TlGa2I3 (space group P2_1/m)
functional: HSE06, on the structure from r2SCAN+rVV10
HSE06 electronic dielectric constant: 7.44

Ba2SrTeO6 (space group R-3)
functional: HSE06, on the structure from r2SCANh
HSE06 electronic dielectric constant: 3.49